{"compound": "In3Al2As4Sb", "space_group": "R3m, rhombohedral", "method": "DFT (PBEsol)", "cell volume V (hexagonal axes) [Å³]": 820.5, "number of formula units Z": 3}
{"compound": "ZrTaFe2 intermetallic", "space_group": "P4/mmm, tetragonal", "method": "r2SCAN meta-GGA", "volume of the unit cell [Å³]": 60.84, "number of formula units Z": 1}